First-principles data

VRu2Ga (P42/mmc) | PET-MAD-S 1.6 (machine-learned potential) | transverse speed of sound in a polycrystal: 3.084 km/s | elastic Debye temperature: 431.5 K
GaAl5As6 (Pmm2) | r²SCAN | transverse speed of sound in a polycrystal: 3.390 km/s | elastic Debye temperature: 394.9 K